Computed values

Q: What does HSE06 give for a Mg interstitial in γ-Mg₂SiO₄ (remark: further charges may be stable)?
A: The charge-state transition level (+/2+) referenced to the VBM is 5.15 eV and the charge-state transition level (+/2+) under the CBM is 1.83 eV.

Task: estimate the r²SCAN result for LiGaO2 (Pna21).
Answer: Fröhlich α (electrons) 1.43, polaron binding energy E_pol (electron) 120 meV, electron polaron mass 0.54 m_0, hole–LO-phonon Fröhlich coupling α_h 3.19 and binding energy of the hole polaron 277 meV